DFT-PBEsol gives GaMo₄Se₈ [#216] a cell volume (52 atoms) of 1036 Å³ and a volume per atom of 19.93 Å³.
PET-OMat-S (machine-learned potential) gives Ga₄InAsSb₄ [#160] a cell volume (hexagonal axes) of 901.7 Å³, a number of formula units Z of 3 and a volume per atom of 30.06 Å³.
DFT (LDA) gives CaCl2-type CaBr₂ [#58] a cell volume of 181.5 Å³, a number of formula units Z of 2 and a volume per atom of 30.26 Å³.
WC predicts that In2Sc3GaN6 [Pm] has a cell volume of 138.4 Å³ and a number of atoms in the cell of 12.
PET-OMat-S (machine-learned potential) predicts that GaSc₄YN₆ [#8] has a cell volume of 286.0 Å³, a number of formula units Z of 2 and a volume per atom of 11.92 Å³.
PBE0+SOC gives Ga₃PAsSb [#20] a cell volume (Z = 4) of 570.0 Å³.
DFT-r2SCAN predicts that Rh₂NiSc₆ [#69] has a cell volume of 690.5 Å³ and a number of atoms in the cell of 36.
DFT-HSE06 predicts that AgInSe2 [R-3m] has a cell volume (hexagonal axes, Z = 3) of 272.3 Å³.
r²SCAN+SOC predicts that RhBaGeSi₂ [#107] has a cell volume of 200.1 Å³ and a number of formula units Z of 2.
DFT-r2SCAN predicts that ZrSc₂N₂Se [#164] has a cell volume (6 atoms) of 84.90 Å³.
DFT-PBEsol gives Cs2O8IBr [I-4m2] a cell volume of 503.5 Å³, a number of atoms in the cell of 24 and a volume per atom of 20.98 Å³.
r²SCAN+rVV10 gives In₃Se₄ [#1] a cell volume of 378.6 Å³, a number of formula units Z of 2 and a volume per atom of 27.04 Å³.
DFT-r2SCAN predicts that Sr2MgH6 [P-3m1] has a cell volume (9 atoms) of 108.5 Å³.
DFT-PBEsol gives In₂GeO [#43] a cell volume of 690.7 Å³ and a number of atoms in the cell of 32.
PET-OMAD-S (machine-learned potential) predicts that CuTa₅ [#123] has a cell volume (Z = 1) of 100.1 Å³.
DFT-r2SCAN gives CsPbO₄C [#6] a cell volume of 246.1 Å³ and a number of atoms in the cell of 14.
r²SCAN+U predicts that Mn₂NiTeO₆ [#14] has a cell volume of 216.0 Å³ and a number of atoms in the cell of 20.
DFT-r2SCAN predicts that SnZrO₄ [#119] has a cell volume (12 atoms) of 168.8 Å³.
r²SCAN+rVV10 gives α-KrF2 [I4/mmm] a cell volume (6 atoms) of 107.2 Å³ and a volume per atom of 17.87 Å³.
r²SCAN+rVV10 predicts that ReK₂Cl₂F₄ [#2] has a cell volume (18 atoms) of 348.1 Å³.
DFT-r2SCAN predicts that Ti6C2O3N [C2/m] has a cell volume (Z = 2) of 237.1 Å³.
r²SCAN+SOC predicts that Hf3ZrZn2In5 [Pm] has a cell volume of 224.9 Å³, a number of formula units Z of 1 and a volume per atom of 20.45 Å³.
r²SCAN+U predicts that V₂AlO₄ [#74] has a cell volume (28 atoms) of 287.6 Å³ and a volume per atom of 10.27 Å³.
DFT-r2SCAN gives SnRhNiMn [#216] a cell volume (Z = 4) of 234.7 Å³.
DFT-PBEsol gives Cd₃MgSe₃Te [#156] a cell volume of 233.3 Å³ and a number of formula units Z of 1.
DFT-PBEsol predicts that In₂AgPS₂ [#119] has a cell volume of 293.2 Å³ and a number of formula units Z of 2.
MS0 predicts that V₂ScLuO₈ [#119] has a cell volume (24 atoms) of 297.7 Å³.
DFT-r2SCAN gives Cr₂SrLi₂Se₅ [#11] a cell volume (40 atoms) of 839.6 Å³ and a volume per atom of 20.99 Å³.
DFT-HSE06 gives Ba2B3S6I [R32] a cell volume (hexagonal axes, Z = 6) of 2086 Å³.
DFT-r2SCAN gives L21 AlFe₂Ta a cell volume of 201.9 Å³ and a number of formula units Z of 4.
SevenNet-l3i5 (machine-learned potential) predicts that Ni₅Co₃Si₈ [#6] has a cell volume (16 atoms) of 193.0 Å³.
DFT-r2SCAN predicts that NbKO₃ [#148] has a cell volume (hexagonal axes, 30 atoms) of 456.1 Å³.